## F5NiZn (C2/c)
r²SCAN+U results
conventional cell volume (28 atoms): 325.6 Å³

## BaPtAuIn (R3m)
r2SCAN meta-GGA results
volume of the unit cell (hexagonal axes): 320.6 Å³
number of formula units Z: 3